First-principles data

Crystal, Space group, Case, Functional, Remark, Result, lab value
SnNb3S6, "P6_322, no. 182", -, r²SCAN, -, resistivity ρ at 300 K 75 μΩ cm, -
Sm3Sb5O12, "I-43m, no. 217", -, r²SCAN, -, Sm RMS displacement per axis at 298 K 0.079 angstrom; Sb RMS displacement per axis at 298 K 0.079 angstrom; O RMS displacement per axis at 298 K 0.094 angstrom, -
Ca2CePaP4, "P2/m, no. 10", -, r²SCAN, -, abs(m_spin) on Ce (SOC) 0.81 μ_B; total spin moment (SOC included) 0.89 μB per formula unit, -
InCrVF6, "P312, no. 149", evaluated at temperature T = 300 K, r2SCAN+U, -, median speed of heat-carrying phonons along the lowest-κ direction 1.1 km s⁻¹; median lifetime of the phonons responsible for heat conduction along the hardest heat-flow direction 3.7 ps, -
"glassy Mo–W–Ni–Si (38 at.% Mo, 18 at.% W, 13 at.% Ni and 31 at.% Si)", -, -, r²SCAN, a learned potential made the glass; this method failed its lab check, total thermal conductivity κ_tot at 100 K 1.76 W m⁻¹ K⁻¹; total thermal conductivity κ_tot at 150 K 2.51 W m⁻¹ K⁻¹; total thermal conductivity κ_tot at 200 K 3.22 W m⁻¹ K⁻¹; total thermal conductivity κ_tot at 250 K 3.92 W m⁻¹ K⁻¹; total thermal conductivity κ_tot at 400 K 6.02 W m⁻¹ K⁻¹; total thermal conductivity κ_tot at 500 K 7.46 W m⁻¹ K⁻¹, -
Zr3Ti2NbN6, "P3m1, no. 156", -, PET-MAD-S 1.6 (machine-learned potential), -, bulk elastic modulus 231 GPa, -
Si2TeSe3, "Cm, no. 8", -, r2SCAN + spin-orbit coupling, -, undoped conductivity σ divided by scattering time τ at 900 K 0.00064 ×10¹⁸ per Ω m s, -
rock-salt LaSe, "Fm-3m, no. 225", -, optB88-vdW, -, ΔEf -2.1 eV/atom, "formation enthalpy -398.5 kJ/mol, or -2.0651 eV/atom (298 K)"
Ti6AlSn, "P-6m2, no. 187", -, r²SCAN, -, reflectivity (450 nm) 51 %; reflectivity (550 nm) 55 %; reflectivity (633 nm) 56 %; reflectivity (650 nm) 55 %, -
WMn3B4, "Pm, no. 6", -, r²SCAN, -, single-crystal elastic constant C11 486 GPa; single-crystal elastic constant C12 132 GPa; single-crystal elastic constant C13 146 GPa; single-crystal elastic constant C22 551 GPa; single-crystal elastic constant C23 144 GPa; single-crystal elastic constant C33 427 GPa, -
Au8Ga2Ge, C2/m, -, r²SCAN, -, unscreened plasma energy of the conduction electrons 5.49 eV; unscreened plasma energy (minimum over polarisation directions) 4.88 eV; lowest bulk plasmon energy 11.28 eV; quasi-static Q_LSPR (−ε1/ε2) at 633 nm 0.99; αs (opaque sample) 24 %; T_vis of a 10 nm film 22 %, -
Ti2VSb, P42/mmc, -, r²SCAN, -, titanium electric field gradient (Vzz) 0.41 ×10²¹ V/m²; EFG asymmetry (Ti) 0.60; magnitude of CQ(Ti) 2.42 MHz; maximum titanium nuclear quadrupole resonance (NQR) frequency 0.499 MHz; vanadium electric field gradient (Vzz) -1.84 ×10²¹ V/m²; EFG asymmetry (V) 0.00, -